When cubic thorium(IV) phosphide (110) on top of cubic indium phosphide (110) is calculated with r2SCAN+rVV10, the W_sep is 1.38 J/m^2, the minimum atom–atom distance between film and substrate is 2.15 Å and the potential step due to the interface dipole is -0.38 eV.